Simulation summary

monoclinic Rb₂Cr₃Te₆ (No. 12) | r2SCAN, with independent particles | Im(ñ) of the film at 365 nm 1.34 | n_film(365 nm) 2.63
amorphous La₀.₃₆Ge₀.₀₉Te₀.₅₅O₁.₈₂ | r2SCAN+rVV10 (remark: a learned potential made the glass; this method failed its lab check; its conductivities tend to be low) | AF thermal conductivity at 100 K 0.305 W/mK | AF thermal conductivity at 150 K 0.378 W/mK | AF thermal conductivity at 200 K 0.426 W/mK | AF thermal conductivity at 250 K 0.459 W/mK | AF thermal conductivity at 400 K 0.512 W/mK | AF thermal conductivity at 500 K 0.529 W/mK
tetragonal NbRu₃ (No. 139) | r²SCAN | free-carrier plasma energy without interband screening 7.19 eV | minimum principal-axis bare plasma energy ħω_p,min 7.12 eV | lowest plasmon frequency 10.30 eV | plasmonic quality factor −ε1/ε2 at 633 nm 0.32 | total solar absorptance of an opaque surface 27 % | luminous transmittance of a 10 nm thick film 11 %
AlAs0.3125Sb0.6875/AlSb on InAs(110) | HSE06+SOC | conduction band offset Ec(AlSb) − Ec(AlAs₀.₃₁₂₅Sb₀.₆₈₇₅) 0.055 eV | valence band offset Ev(AlAs₀.₃₁₂₅Sb₀.₆₈₇₅) − Ev(AlSb) -0.175 eV | computed Eg(AlAs₀.₃₁₂₅Sb₀.₆₈₇₅) 1.482 eV | computed Eg(AlSb) 1.362 eV
tetragonal CaMgF₄ (No. 88) | HSE06+BSE | binding energy Eb of the lowest-energy direct exciton 1.379 eV | spectral position of the lowest-energy bright exciton 7.990 eV | index of refraction at 589 nm (excitons included) 1.466
orthorhombic Ba₃Sr₄O₇ (No. 71), hydrogen interstitial (Hᵢ), at the chemical potential limit most favorable to the defect | r2SCAN with HSE06 band edges (remark: further charges may be stable) | defect formation energy ΔHD,q (q = +1, EF = EV) -1.18 eV | defect formation energy ΔHD,q (q = -1, EF = EV) 4.44 eV
In4Ga2Bi3 (P-1) | r2SCAN+rVV10 | average volume of indium atoms by Bader partitioning 25.9 Å^3 | average volume of gallium atoms by Bader partitioning 21.5 Å^3 | average volume of bismuth atoms by Bader partitioning 32.0 Å^3
monoclinic YIn₂AlSe₆ (No. 15) | r2SCAN+rVV10 | mh* along [10−1] 0.42 m₀ | hole eff. mass (22° from ab-plane normal) 1.0 m₀ | mh* along b 2.2 m₀
monoclinic HfBr₄ (No. 13) | r2SCAN+rVV10 | me*[001] 1.6 m₀ | conduction-band effective mass along the bc-plane normal 3.8 m₀ | me* along b 7.9 m₀
Hf3Cu4Ga4 (Immm) | r²SCAN | phonon-limited resistivity at room temperature along the most conductive direction (r2SCAN) 20.59 micro-ohm cm
tetragonal AlO (No. 92), at the lattice parameters of GaO | HSE06 | computed E_gap 4.17 eV
amorphous Al69Zr16Ti10Hf5 oxide | r²SCAN (remark: a learned potential made the glass) | εs 12.692
tetragonal Ba₅Sb₃O (No. 140) | r2SCAN+rVV10 | electric field gradient (EFG) Vzz at oxygen nuclei -0.41 ×10²¹ V/m² | (Vxx − Vyy)/Vzz at the O site 0.04 | O quadrupolar coupling constant CQ (absolute value) 0.255 MHz | highest O NQR frequency 0.077 MHz
La5Ni2As (I4/mcm) | r²SCAN | formation energy per atom -0.54 eV per atom
triclinic Zn₃Sn (No. 2) | r²SCAN | lightness (L*) 86 | colour parameter a* 0.00 | CIELAB b* -2 | CIELAB chroma 2
monoclinic TiAu₆ (No. 12) | r²SCAN | mass per unit volume 17.02 g/cc | E_hull (compound itself excluded from the hull) 3 meV per atom | cohesive energy of the solid 3.82 eV per atom | density of states at the Fermi level 0.34 per eV per atom